[r²SCAN+U] Ba4Sm2Cu2O9 (space group P-4n2): nearest neighbours (Cu–O) = 1.93 Å, nearest neighbours (Sm–O) = 2.26 Å, nearest neighbours (Ba–O) = 2.61 Å
[DFT (r2SCAN)] AlNi₇Ge₂ (space group I4/mmm): nearest neighbours (Ni–Ge) = 2.32 Å, nearest neighbours (Ni–Al) = 2.48 Å, nearest neighbours (Ni–Ni) = 2.48 Å